Computed values

## trigonal PbMg₇S₆Se₂ [P3m1]
HSE06 hybrid DFT results
unit cell volume (Z = 1): 397.6 Å³

## cubic TiRh₂Al [Fm3̄m]
DFT-LDA results
unit cell volume (16 atoms): 217.5 Å³

## AgAl8 [I4/mmm]
EAM (force field) results
unit cell volume (Z = 2): 299.7 Å³

## PbBiFeTiO6 [Imm2]
r2SCAN+U results
unit cell volume (Z = 2): 267.2 Å³

## rock-salt SnSe [Fm-3m]
DFT (PBEsol) results
unit cell volume: 210.8 Å³
number of formula units Z: 4

## cubic NaSrP [F4̄3m]
optB88-vdW results
unit cell volume (12 atoms): 346.6 Å³

## tetragonal HfPt₆Al [P4/mmm]
HISS results
unit cell volume (8 atoms): 121.6 Å³

## CrB-type TaB
r2SCAN meta-GGA results
unit cell volume (8 atoms): 89.84 Å³